DFT results

1. Nb3VS8 in P-6m2, #187: SCAN+rVV10 (remark: doubtful) volume of the conventional unit cell (Z = 1) 227.8 Å³, volume per atom 18.98 Å³
2. Zr2Se in P-3m1, #164: hybrid DFT (HSE06) volume of the conventional unit cell 64.96 Å³, number of atoms in the cell 3